DFT results

Compound & Space group & System & Method & Remark & Result \\
\hline
humboldtine (FeC2O4·2H2O) & - & - & DFT-HSE06 & - & maximum magnitude of the atomic-sphere moment μ(Fe) 3.51 μB \\
tetragonal PdO & - & mobile electrons & r2SCAN with spin–orbit coupling & The undoped crystal's own electrons and holes change the coefficient by 10 μV/K or more up to 10²¹ per cm³ at 300 K, up to 10²¹ at 600 K and up to 10²¹ at 900 K, and the second set's often at heavier doping and lower temperature too. Those values, of which some even have their sign reversed, hang on the overlap, and on giving electrons and holes the same relaxation time. r2SCAN can close a real gap & 900 K Seebeck coefficient when doped to 1e+18 carriers per cubic centimeter 26 μV/K; 900 K Seebeck coefficient when doped to 1e+19 carriers per cubic centimeter 26 μV/K; 900 K Seebeck coefficient when doped to 1e+20 carriers per cubic centimeter 22 μV/K; 900 K Seebeck coefficient when doped to 1e+21 carriers per cubic centimeter -13 μV/K \\
CaMoO3 & P2_1/c, monoclinic & - & r2SCAN+U & - & largest magnetic moment from the spin density integrated over an atomic sphere 1.05 μB; average spin splitting in the highest 1 eV of occupied states 0.016 eV; mean spin-splitting energy over the first 1 eV of the unoccupied bands 0.022 eV; energy of the lowest competing magnetic order relative to the lowest altermagnetic order 14 meV per magnetic atom \\
Fr2Np2S5 & Cmce, orthorhombic & - & r2SCAN+rVV10 & - & V/N 28.1 Å3/atom \\
Ba3GdInS6 & R-3c, rhombohedral & - & r2SCAN+rVV10 and HSE06 & - & static dielectric constant 14.6 \\
Ag2SbAsSe4 & Imma, orthorhombic & - & DFT-r2SCAN & - & volume-specific absorption cross-section σ_abs/V of a small sphere in H₂O (400–700 nm) 6.1 μm²/μm³; volume-specific absorption cross-section σ_abs/V of a small sphere in H₂O (700–1350 nm) 1.4 μm²/μm³ \\
LaPtAs & I4_1md, tetragonal & - & DFT-r2SCAN & - & As 4s PDOS per atom integrated over occupied states 1.5; barycentre of the filled part of the As 4s band referenced to the Fermi energy -11.71 eV; As 4p PDOS per atom integrated over occupied states 3.7; barycentre of the filled part of the As 4p band referenced to the Fermi energy -3.66 eV \\
TiNb2O5 & P-1 & - & r2SCAN+U & - & V/N 12.5 Å3/atom \\
TiSn3Se8 & P2/m & - & rVV10 & - & electronic density of states near the Fermi level (within about 0.4 eV) 0.360 states/eV per atom \\
Ag2CuSbSe4 & I-42m, tetragonal & - & DFT-PBEsol & - & bulk modulus B_0 60 GPa \\
La2Pd4InSi3 & P-4m2, tetragonal & - & DFT-r2SCAN & - & elastic modulus c11 175 GPa; elastic modulus c12 75.3 GPa; elastic modulus c13 107 GPa; elastic modulus c33 158 GPa; elastic modulus c44 53.7 GPa; elastic modulus c66 32.2 GPa \\
hexagonal CoS & - & (10-10)-oriented surface, 11.4 Å thick & PBEsol+DMFT & - & maximum long-time d-shell magnetic moment in the paramagnetic phase 0.313 μB; max. d-shell μ_inst 1.457 μB; quasiparticle mass enhancement 1/Z 1.556 \\
CuInS2(101) (I-42d) with a Ni2Si(100) (Pnma) overlayer & - & - & r2SCAN+rVV10 & - & shortest distance across the interface 2.19 angstrom; interface dipole -0.62 eV \\
Ti3Ru2Al & P4/mmm & on the lattice of Ti3Cu2Al & r2SCAN+rVV10 & - & electronic density of states near the Fermi level (within about 0.2 eV) 0.797 states/eV per atom \\
MnAlBSnO6 & R3 & - & r2SCANh & - & maximum site-projected spin moment 4.537 μB \\
delta-Ni2Al3 & - & for T = 600 K & DFT-r2SCAN & - & median MFP of heat-carrying phonons 22 nm; median heat-carrier speed 4.1 km s⁻¹; median relaxation time of heat-carrying phonons 4.6 ps \\
Ti6C2O3N & C2/m, monoclinic & - & DFT-r2SCAN & - & elastic modulus c46 14.0 GPa \\
PdS2/MoTeSe vdW heterojunction & - & - & r2SCAN+rVV10 & - & adhesion energy 16.88 meV/Å^2; interlayer distance 3.288 angstrom; interface dipole -0.048 eV \\
W2SnS3Se3 & Cm, monoclinic & +1.6% (001) biaxial strain, out-of-plane dimension fixed & PET-OMat-S+D3(BJ) (machine-learned potential) & - & softest optical mode frequency at q = 0 (negative if unstable) 50.64 cm-1 \\
C8H14O4 & P1, triclinic & (010) plane strained biaxially by -0.5% & HSE06+D3(BJ) & doubtful: the cell may not be fully relaxed & calculated min. direct gap 6.892 eV; harmonic mean of the directional hole effective masses 3.189 m_0 \\
Cs2Mo3As3 & P-6m2, hexagonal & - & r2SCAN+rVV10 & - & nearest-neighbour Mo–As distance 2.61 angstrom; nearest-neighbour Cs–As distance 3.53 angstrom \\
TaNiPt2 & I4/mmm, tetragonal & - & DFT-r2SCAN & - & V/N 14.5 Å3/atom \\
InSnSe3 & P-1, triclinic & - & r2SCAN with spin–orbit coupling & The undoped crystal's own electrons and holes change the coefficient by 10 μV/K or more up to 10²¹ per cm³ at 300 K, up to 10²¹ at 600 K and up to 10²¹ at 900 K, and the second set's often at heavier doping and lower temperature too. Those values, of which some even have their sign reversed, hang on the overlap, and on giving electrons and holes the same relaxation time. r2SCAN can close a real gap. HSE06 gives these bands no gap & intrinsic S at T = 300 K along the principal axis with the smallest σ 8 μV/K; intrinsic S at T = 600 K along the principal axis with the smallest σ 16 μV/K; intrinsic S at T = 900 K along the principal axis with the smallest σ 22 μV/K \\
Ni3C(01-12) (R-3c) with a Hf2S(0001) (P6_3/mmc) overlayer & - & - & r2SCAN+rVV10 & - & work of separation per unit area 5.09 J/m2; shortest distance across the interface 2.39 angstrom; Φ(Hf2S) − Φ(Ni3C) -0.17 eV \\